First-principles data

Within r2SCAN+U+rVV10, NaBiVCl6 (P-31c) is found to have a volume of the unit cell of 459.5 Å³ and a number of atoms in the cell of 18. cubic CsO6W2 (Fd-3m) was studied in SevenNet-0 (machine-learned potential), where its volume of the unit cell equals 1162 Å³, its number of atoms in the cell equals 72 and its volume per atom equals 16.14 Å³. C28H10F8Se4 (P21/c) was studied in HSE06+D3, where its volume of the unit cell equals 1215 Å³ and its number of formula units Z equals 2. Within PET-OMAD-S (machine-learned potential), tetragonal AlGa3N4 (I-42m) is found to have a volume of the unit cell of 178.4 Å³ and a number of atoms in the cell of 16.